DFT results

[PBEsol] Mg3Si2 (P43212): unit-cell volume (20 atoms) = 372.3 Å³
[PET-OMat-S (machine-learned potential)] B12AsP (R3m): unit-cell volume (hexagonal axes, 42 atoms) = 379.5 Å³
[SevenNet-l3i5 (machine-learned potential)] ZrW2VSi4 (Pm): unit-cell volume = 117.7 Å³, number of formula units Z = 1
[r2SCAN] Co15Ni8B6 (Fm-3m): unit-cell volume = 1116 Å³, number of atoms in the cell = 116
[PBEsol] MnFePd3Ni3 (P-4m2): unit-cell volume = 100.2 Å³, number of atoms in the cell = 8
[revPBE] otavite (CdCO3): unit-cell volume (hexagonal axes, Z = 6) = 371.3 Å³
[CHGNet 0.3.0 (machine-learned potential)] Cd3SSe2 (P-3m1): unit-cell volume = 138.5 Å³, number of formula units Z = 1
[HSE06] Rb2K2ZnBi2 (R-3m): unit-cell volume (hexagonal axes) = 1009 Å³, number of atoms in the cell = 21
[PBE] Pb2LuTaO6 (R3): unit-cell volume (hexagonal axes, Z = 3) = 441.6 Å³
[PET-MAD-S 1.6 (machine-learned potential)] Ta3RuN4 (P-6m2): unit-cell volume (8 atoms) = 84.69 Å³
[HSE06] La3AuGa2 (P4/mmm): unit-cell volume = 161.9 Å³, number of atoms in the cell = 6
[OFR2] Mo3Rh4Ir (Cmm2): unit-cell volume (Z = 2) = 228.8 Å³
[r2SCAN] Mg2IrAl3 (P63/mmc): unit-cell volume (Z = 2) = 199.3 Å³, volume per atom = 16.61 Å³
[r2SCAN] KLuGe2O6 (C2/c): unit-cell volume = 559.2 Å³, number of atoms in the cell = 40
[r2SCANh] Mn2Ti3SnO12 (Cmm2): unit-cell volume (Z = 2) = 366.5 Å³
[r2SCAN] TlTa6S4 (P21/c): unit-cell volume (44 atoms) = 924.0 Å³
[WC] RuTe2 (Pa-3): unit-cell volume (Z = 4) = 268.8 Å³
[r2SCAN+D3(BJ)] C10H4N4S4 (P21/c): unit-cell volume (44 atoms) = 564.7 Å³, volume per atom = 12.83 Å³
[PET-OMat-S (machine-learned potential)] Ta3MoCo2 (Fmm2): unit-cell volume = 364.3 Å³, number of atoms in the cell = 24, volume per atom = 15.18 Å³
[PBEsol] MgZnSn4O10 (Amm2): unit-cell volume = 420.6 Å³, number of formula units Z = 2
[r2SCAN] ordered Hf0.5Ti0.5O2 (P-1): unit-cell volume = 130.2 Å³, number of atoms in the cell = 12, volume per atom = 10.85 Å³
[PET-MAD-S 1.6 (machine-learned potential)] AuCuSn2 (P-3m1): unit-cell volume = 82.87 Å³, number of formula units Z = 1, volume per atom = 20.72 Å³
[r2SCAN] Cd2ZnSe2Te (Imm2): unit-cell volume (12 atoms) = 344.5 Å³
[PBE] rammelsbergite (NiAs2): unit-cell volume = 101.2 Å³, number of formula units Z = 2